Computed values

SrMgPd2Si2 (P-3m1, no. 164) was studied in r2SCAN, where its elastic modulus c11 equals 170 GPa, its elastic modulus c12 equals 63.6 GPa, its elastic modulus c13 equals 40.6 GPa, its elastic modulus c33 equals 127 GPa, its elastic modulus c44 equals 32.7 GPa and its elastic modulus c14 equals 13.2 GPa.
Al2GeO5 (Cmcm, no. 63) was studied in r2SCAN, where its elastic modulus c11 equals 357 GPa, its elastic modulus c12 equals 144 GPa, its elastic modulus c13 equals 193 GPa, its elastic modulus c22 equals 378 GPa, its elastic modulus c23 equals 89.1 GPa and its elastic modulus c33 equals 379 GPa.
SrGaBi (Pnma, no. 62) was studied in r2SCAN+rVV10, where its elastic modulus c11 equals 46.4 GPa, its elastic modulus c12 equals 23.9 GPa, its elastic modulus c13 equals 27.8 GPa, its elastic modulus c22 equals 61.0 GPa, its elastic modulus c23 equals 24.6 GPa and its elastic modulus c33 equals 57.5 GPa.
Within r2SCAN, La4CoCu2 (C2/m, no. 12) is found to have an elastic modulus c11 of 60.1 GPa, an elastic modulus c12 of 35.9 GPa, an elastic modulus c13 of 30.0 GPa, an elastic modulus c22 of 59.3 GPa, an elastic modulus c23 of 43.0 GPa and an elastic modulus c33 of 48.2 GPa.
C20H30N10P2PtS2 (P-1, no. 2) was studied in r2SCAN+rVV10, where its elastic modulus c45 equals -0.7 GPa, its elastic modulus c46 equals -2.6 GPa and its elastic modulus c56 equals 0.0 GPa.
Cs2SnF6 (P-3m1, no. 164) was studied in r2SCAN, where its elastic modulus c11 equals 45.6 GPa, its elastic modulus c12 equals 19.9 GPa, its elastic modulus c13 equals 16.5 GPa, its elastic modulus c33 equals 32.4 GPa, its elastic modulus c44 equals 13.3 GPa and its elastic modulus c14 equals -3.3 GPa.
Within r2SCAN+rVV10, Ba(AsF6)2 (P1, no. 1) is found to have an elastic modulus c44 of 5.2 GPa, an elastic modulus c55 of 5.9 GPa, an elastic modulus c66 of 9.1 GPa, an elastic modulus c14 of 0.0 GPa, an elastic modulus c15 of -0.4 GPa and an elastic modulus c16 of -0.2 GPa.
Within r2SCAN, BaFe8As4 (I4/m, no. 87) is found to have an elastic modulus c11 of 147 GPa, an elastic modulus c12 of 51.4 GPa, an elastic modulus c13 of 65.9 GPa, an elastic modulus c33 of 140 GPa, an elastic modulus c44 of 54.4 GPa and an elastic modulus c66 of 28.3 GPa.
CaLa2Mn3O9 (P-3c1, no. 165) was studied in r2SCAN+U, where its elastic modulus c11 equals 289 GPa, its elastic modulus c12 equals 142 GPa, its elastic modulus c13 equals 116 GPa, its elastic modulus c33 equals 305 GPa, its elastic modulus c44 equals 70.6 GPa and its elastic modulus c14 equals -19.1 GPa.
BaLa3Te4 (Cmmm) was studied in r2SCAN+rVV10, where its elastic modulus c11 equals 86.3 GPa, its elastic modulus c12 equals 11.3 GPa, its elastic modulus c13 equals 60.6 GPa, its elastic modulus c22 equals 136 GPa, its elastic modulus c23 equals 10.6 GPa and its elastic modulus c33 equals 85.2 GPa.
PtCuAg2 (R3m, no. 160) was studied in r2SCAN, where its elastic modulus c11 equals 247 GPa, its elastic modulus c12 equals 114 GPa, its elastic modulus c13 equals 101 GPa, its elastic modulus c33 equals 229 GPa, its elastic modulus c44 equals 34.9 GPa and its elastic modulus c14 equals 17.3 GPa.
Within r2SCAN, double perovskite Sr2NdBiO6 is found to have an elastic modulus c11 of 191 GPa, an elastic modulus c12 of 101 GPa, an elastic modulus c13 of 72.7 GPa, an elastic modulus c22 of 212 GPa, an elastic modulus c23 of 69.5 GPa and an elastic modulus c33 of 214 GPa.
Within r2SCAN+rVV10, C10H12S4 (P-1) is found to have an elastic modulus c45 of 1.3 GPa, an elastic modulus c46 of 6.1 GPa and an elastic modulus c56 of 0.8 GPa.
Within r2SCAN, α-Li4Zn(PO4)2 is found to have an elastic modulus c46 of -4.4 GPa.
Sr2VS4 (P21/m, no. 11) was studied in r2SCAN+rVV10, where its elastic modulus c44 equals 20.2 GPa, its elastic modulus c55 equals 30.0 GPa, its elastic modulus c66 equals 9.2 GPa, its elastic modulus c15 equals -16.6 GPa, its elastic modulus c25 equals -1.3 GPa and its elastic modulus c35 equals 6.9 GPa.
MgNb3S6 (P6322, no. 182) was studied in r2SCAN, where its elastic modulus c11 equals 191 GPa, its elastic modulus c12 equals 50.1 GPa, its elastic modulus c13 equals 31.6 GPa, its elastic modulus c33 equals 103 GPa and its elastic modulus c44 equals 34.7 GPa.
BaLaInS4 (P21/m, no. 11) was studied in r2SCAN+rVV10 (remark: elastically unstable), where its elastic modulus c44 equals 13.4 GPa, its elastic modulus c55 equals 28.3 GPa, its elastic modulus c66 equals -18.5 GPa, its elastic modulus c15 equals -12.3 GPa, its elastic modulus c25 equals -1.1 GPa and its elastic modulus c35 equals 2.2 GPa.
Within r2SCAN, BaCaAl (I4mm) is found to have an elastic modulus c11 of 35.8 GPa, an elastic modulus c12 of 11.7 GPa, an elastic modulus c13 of 14.7 GPa, an elastic modulus c33 of 25.8 GPa, an elastic modulus c44 of 15.0 GPa and an elastic modulus c66 of 23.5 GPa.
Within r2SCAN, RbAgPtF6 (P312, no. 149) is found to have an elastic modulus c11 of 44.8 GPa, an elastic modulus c12 of 35.3 GPa, an elastic modulus c13 of 17.2 GPa, an elastic modulus c33 of 19.2 GPa, an elastic modulus c44 of 11.4 GPa and an elastic modulus c15 of -3.4 GPa.
Within r2SCAN, MgPt6Al5 (C2/m, no. 12) is found to have an elastic modulus c46 of 0.8 GPa.
V8GaC4 (C2/m, no. 12) was studied in r2SCAN, where its elastic modulus c46 equals 19.6 GPa.
Within r2SCAN, Pt3Sn2Bi (Cmcm, no. 63) is found to have an elastic modulus c44 of 49.2 GPa, an elastic modulus c55 of 44.7 GPa and an elastic modulus c66 of 26.1 GPa.
La2MgS4 (Pnma, no. 62) was studied in r2SCAN+rVV10, where its elastic modulus c11 equals 61.9 GPa, its elastic modulus c12 equals 47.2 GPa, its elastic modulus c13 equals 43.5 GPa, its elastic modulus c22 equals 90.8 GPa, its elastic modulus c23 equals 49.7 GPa and its elastic modulus c33 equals 94.9 GPa.
Within r2SCAN, Fe3CoAs4 (Pm, no. 6) is found to have an elastic modulus c11 of 199 GPa, an elastic modulus c12 of 53.8 GPa, an elastic modulus c13 of 67.6 GPa, an elastic modulus c22 of 153 GPa, an elastic modulus c23 of 37.5 GPa and an elastic modulus c33 of 190 GPa.
YBiO2S (P21/m, no. 11) was studied in r2SCAN, where its elastic modulus c11 equals 130 GPa, its elastic modulus c12 equals 59.7 GPa, its elastic modulus c13 equals 53.8 GPa, its elastic modulus c22 equals 158 GPa, its elastic modulus c23 equals 72.8 GPa and its elastic modulus c33 equals 150 GPa.
ZrMoSi (Pnma, no. 62) was studied in r2SCAN, where its elastic modulus c11 equals 317 GPa, its elastic modulus c12 equals 159 GPa, its elastic modulus c13 equals 97.8 GPa, its elastic modulus c22 equals 259 GPa, its elastic modulus c23 equals 120 GPa and its elastic modulus c33 equals 362 GPa.
Cd3SeS2 (Fdd2, no. 43) was studied in r2SCAN+rVV10 and r2SCAN, where its elastic modulus c44 equals 23.5 GPa, its elastic modulus c55 equals 23.5 GPa and its elastic modulus c66 equals 8.3 GPa.
Within r2SCAN, Ti5Ir6Cu (Immm) is found to have an elastic modulus c11 of 331 GPa, an elastic modulus c12 of 188 GPa, an elastic modulus c13 of 189 GPa, an elastic modulus c22 of 350 GPa, an elastic modulus c23 of 187 GPa and an elastic modulus c33 of 358 GPa.
Within r2SCAN+rVV10, Ba2In5P5 (Pnma) is found to have an elastic modulus c11 of 85.7 GPa, an elastic modulus c12 of 34.5 GPa, an elastic modulus c13 of 25.1 GPa, an elastic modulus c22 of 107 GPa, an elastic modulus c23 of 29.9 GPa and an elastic modulus c33 of 107 GPa.
C20H20Cl4I2N4 (P-1, no. 2) was studied in r2SCAN+rVV10, where its elastic modulus c45 equals 2.2 GPa, its elastic modulus c46 equals 2.1 GPa and its elastic modulus c56 equals -2.3 GPa.
Within r2SCAN, BaInNbO5 (C2/c, no. 15) (remark: elastically unstable) is found to have an elastic modulus c11 of 133 GPa, an elastic modulus c12 of 69.2 GPa, an elastic modulus c13 of 72.2 GPa, an elastic modulus c22 of 187 GPa, an elastic modulus c23 of 83.9 GPa and an elastic modulus c33 of 212 GPa.
Mg5In5Sn2 (C2/m, no. 12) was studied in r2SCAN, where its elastic modulus c11 equals 71.1 GPa, its elastic modulus c12 equals 30.3 GPa, its elastic modulus c13 equals 40.6 GPa, its elastic modulus c22 equals 75.3 GPa, its elastic modulus c23 equals 35.8 GPa and its elastic modulus c33 equals 65.1 GPa.